DFT results

At the r²SCAN, from the optical spectrum level, Ni2FeB (space group Pnma) shows a free-carrier plasma energy of 2.99 eV. At the r²SCAN, from the optical spectrum level, ZrSc2N3 (space group C2/m) shows a free-carrier plasma energy of 5.64 eV. According to r²SCAN, from the optical spectrum, In11S16 (space group P-4m2) has a free-carrier plasma energy of 1.91 eV. According to r²SCAN, from the optical spectrum, Pd5Se (space group C2/m) has a free-carrier plasma energy of 4.16 eV. According to r²SCAN, from the optical spectrum, Au7Y3Si4 (space group C2/m) has a free-carrier plasma energy of 3.56 eV. According to r²SCAN+rVV10, from the optical spectrum, Ga3Te (space group R-3m) has a free-carrier plasma energy of 7.48 eV. At the r²SCAN, from the optical spectrum level, Co2BiO6 (space group P-31m) (wavelength: 633, thickness: 10) shows a free-carrier plasma energy of 2.13 eV. At the r²SCAN, from the optical spectrum level, Ni4Fe5 (space group I4/mmm) shows a free-carrier plasma energy of 6.19 eV. According to r²SCAN, from the optical spectrum, YSc6Se8 (space group Fm-3m) has a free-carrier plasma energy of 4.13 eV. At the r²SCAN, from the optical spectrum level, NiYGeSi (space group Cmcm) shows a free-carrier plasma energy of 4.73 eV. According to r²SCAN, from the optical spectrum, Zn4Mg2Sr (space group Immm) has a free-carrier plasma energy of 5.59 eV.